Computed values

[r²SCAN+U] Tl2CeInCl6 (P21/c): mean Bader charge (Tl) = 0.77 e, mean Bader charge (Ce) = 2.09 e, mean Bader charge (In) = 0.82 e, mean Bader charge (Cl) = -0.74 e
[r²SCAN+rVV10] SrB2Se6 (Cmce): shear modulus = 11.4 GPa, Young's modulus = 30.3 GPa, Poisson ratio = 0.33, density = 4.41 g/cm³, hydrostatic bulk modulus = 26.8 GPa, universal anisotropy index = 3.2
[BEEF-vdW] SrMn2Cl6 (strontium manganese chloride) (P-31m, no. 162): net moment = 1.11 μB/atom
[r²SCAN+U+rVV10 shifted to the HSE06 gap] TlAg2MoCl8 (P-1): refractive index at 589 nm (at 18° from b) = 2.07, refractive index at 589 nm (at 5° from c) = 2.17, refractive index at 589 nm (nearly perpendicular to the bc plane) = 2.22